Simulation summary

Ag2Ga in P-62m; DFT-r2SCAN; energy of formation: -0.01 eV per atom
Nb4Se3S5 in Cm, ordering with Cm symmetry, 50% of pairs unlike; rVV10; energy of formation: -1.00 eV per atom
Ca2In2O5 in Pnma; DFT-r2SCAN; energy of formation: -2.41 eV per atom
FeAu5 in Cmmm; DFT (LDA) (remark: doubtful: it includes the strain energy of another functional's geometry); energy of formation: 0.16 eV per atom
Ta2WS5Se in Cm, two-dimensional crystal, layer count 1; PET-MAD-S 1.6 (machine-learned potential) (remark: doubtful: it includes the strain energy of another functional's geometry); energy of formation: -1.07 eV per atom
Mg7CrS8 in I4/mmm; DFT-r2SCAN; energy of formation: -1.56 eV per atom
Y2FeC2 in C2/m, ferromagnetic; RPA@PBEsol (remark: doubtful: it includes the strain energy of another functional's geometry); energy of formation: -0.36 eV per atom
TlCeMgS3 in Pnma; r2SCAN+rVV10; energy of formation: -1.63 eV per atom
HfO2 in Pbcn; DFT-r2SCAN; energy of formation: -3.77 eV per atom [measured: HfO2 (monoclinic, P21/c): formation enthalpy -1144.7 kJ/mol (298 K)]
Ba3SrGe2Se8 in Pm; r2SCAN+D3(BJ)-ATM (remark: doubtful: it includes the strain energy of another functional's geometry); energy of formation: -1.59 eV per atom
Pt0.5Ni0.5Te2 in P-3m1, random alloy; r2SCAN+rVV10; energy of formation: -0.33 eV per atom
Na2AgIn3 in Pmm2; r2SCAN+rVV10; energy of formation: -0.15 eV per atom
Mg2Zn2S2TeSe in Pm; SCAN (remark: doubtful: it includes the strain energy of another functional's geometry); energy of formation: -1.07 eV per atom
MgRh3Ir2 in C2/m; DFT-r2SCAN; energy of formation: -0.15 eV per atom
KMo2O4 in P-1; DFT-HSE06; energy of formation: -1.90 eV per atom
SrAgIn in Imm2; DFT-HSE06 (remark: doubtful: it includes the strain energy of another functional's geometry); energy of formation: -0.41 eV per atom
KAgMgTe2 in I-4m2; r2SCAN+rVV10; energy of formation: -0.88 eV per atom
Cs7TaP4 in Pmn21; r2SCAN+rVV10; energy of formation: -0.59 eV per atom
BaCaZnSb2 in Cmc21; PET-OMat-S (machine-learned potential); energy of formation: -0.85 eV per atom
Mg3Nb2O8 in Cmce; PBE0; energy of formation: -2.82 eV per atom
Mg3Pt2Si2 in Pbcm; DFT-r2SCAN; energy of formation: -0.72 eV per atom
RaHf(PO4)2 in C2/m; DFT-r2SCAN; energy of formation: -3.09 eV per atom
V4CoSe8 in C2/m; PET-OMat-S (machine-learned potential); energy of formation: -0.64 eV per atom
Ni5AgCu4Sn2 in Cm; SOGGA (remark: doubtful: it includes the strain energy of another functional's geometry); energy of formation: -0.06 eV per atom